crystal & symmetry & case & method & result \\
\hline
BaMgPSbSr & Cmc2₁, #36 & - & r2SCAN+rVV10 & number of 5p electrons per barium atom in filled states 6.0; DOS-weighted average of E − E_VBM over occupied Ba 5p states -13.40 eV; number of 5s electrons per antimony atom in filled states 1.8; DOS-weighted average of E − E_VBM over occupied Sb 5s states -8.36 eV; number of 5p electrons per antimony atom in filled states 4.9; DOS-weighted average of E − E_VBM over occupied Sb 5p states -1.42 eV \\
Cl₃CsGa & P-1, #2 & - & r2SCAN+rVV10 shifted to the HSE06 gap & real part of the refractive index at 589 nm with the electric field 19° off the a axis 1.74; 589 nm refractive index along an indicatrix axis inclined at 25° to b 1.76; 589 nm refractive index for polarization 50° off the c-axis 1.77 \\
B₂Ba₂ClHoO₆ & P2₁/m, #11 & small electron polaron & DFT-r2SCAN & energy gain upon self-trapping 0.44 eV; trap level below the conduction band edge 1.46 eV; structural distortion energy ΔE_dist 1.02 eV \\
BaO₄Sr₃ & Cmmm, #65 & valence-band holes & HSE06 with spin–orbit coupling & Seebeck coefficient (1e+18 cm⁻³ doping, 300 K) 656 μV/K; Seebeck coefficient (1e+19 cm⁻³ doping, 300 K) 459 μV/K; Seebeck coefficient (1e+20 cm⁻³ doping, 300 K) 275 μV/K; Seebeck coefficient (1e+21 cm⁻³ doping, 300 K) 132 μV/K \\